Computed values

r2SCAN+D3(BJ)-ATM gives a two-dimensional (2D) nanosheet of In2Te3 [C2/m] (2L) a CBM depth below vacuum of 4.09 eV.
r2SCAN+rVV10 gives CH4N5Cl [Cc] a G of 6.0 GPa, a tensile modulus of 16.0 GPa, a Poisson's ratio of 0.33, a mass per unit volume of 1.61 g/cm³, a bulk modulus B of 13.3 GPa and a universal elastic anisotropy index of 2.1.
r2SCAN+rVV10 gives C30H48O [P1] a mean C Bader volume of 7.9 Å³, a mean H Bader volume of 6.6 Å³ and a mean O Bader volume of 17.9 Å³.
r2SCAN gives Cu2HgBr2I2 [P1] a lowest q = 0 optical phonon frequency ν_opt (minus sign if imaginary) of 30.44 1/cm.
r2SCAN gives the (01-12) surface of Ti3N2 [R-3c] a work function of 3.11 eV.
PBEsol gives Dy5AuTl4 [P4/mmm] a bulk modulus K of 69 GPa.
r2SCAN+rVV10 predicts that a two-dimensional (2D) nanosheet of CaGe2As2 [R-3m] (2L) has a cleaving energy of 0.81 J/m².
r2SCAN+rVV10 with HSE06 band edges predicts that the BiTaO4(010)/SnO2(101) heterojunction has a valence band offset ΔEv (positive if lower in the substrate) of 0.35 eV and a conduction band offset ΔEc (positive if lower in the substrate) of 1.71 eV.
r2SCAN gives Sr2Zn2SnSi [P-6m2] a (ρλ)_max (worst transport axis) of 207 ×10⁻¹⁶ Ω m².
r2SCAN+rVV10 predicts that C14H6CaCuN2O8 [P21/c] has an EFG Vzz (Ca) of -2.11 ×10²¹ V/m², an asymmetry parameter of the electric field gradient at Ca of 0.38, a magnitude of CQ(Ca) of 2.08 MHz, a max. NQR freq. (Ca) of 0.440 MHz, an EFG Vzz (Cu) of 4.61 ×10²¹ V/m² and an asymmetry parameter of the electric field gradient at Cu of 0.84.
PBEsol predicts that the neutral Si_Ge defect (site 2 of 2) in ordered Sn0.25Si0.25Ge0.5 [Pmc21] (32-atom supercell, referenced to the pure elements) (remark: doubtful: it includes the strain energy of another functional's geometry) has a defect formation energy of 0.08 eV.
r2SCAN with HSE06 band edges predicts that the V_Zr defect in ordered Hf0.5Zr0.5O2 [P-1] has a number of singly occupied orbitals in the -4 charge state of 0.00.
SOGGA predicts that the Al_Ga defect (10-fold site) in BaZn2Ga6 [P4/mmm] (1 out of 24) (remark: doubtful: it includes the strain energy of another functional's geometry) has a substitution energy of -0.02 eV.
r2SCAN predicts that Ca2MnWN4 [Pmn21] has a dNN(W–N) of 1.85 Å, a dNN(Mn–N) of 2.04 Å and a dNN(Ca–N) of 2.29 Å.
r2SCAN predicts that Ba6AgAu2P [R3] has a cell volume per atom of 44.7 Å^3/atom.
r2SCAN gives Cu2HfSe3 [C2/m] an a-axis lattice thermal conductivity at 300 K (r2SCAN, phonon BTE) of 1.30 W/(m·K), a κph(300 K) parallel to b from the Peierls–Boltzmann equation at the r²SCAN level of 1.73 W/(m·K), a lattice thermal conductivity along the c axis at 300 K (BTE, r2SCAN) of 0.92 W/(m·K), a MFP below which phonons contribute 50% of κ_lat at 300 K (r²SCAN, BTE) of 36.0 nm, an average LTC at 300 K excluding isotope scattering, from r2SCAN Boltzmann transport calculations of 1.34 W/(m·K) and a four-phonon scattering rate of heat-carrying phonons normalized to their total rate at 300 K (Boltzmann equation, r2SCAN functional) of 20.0 %.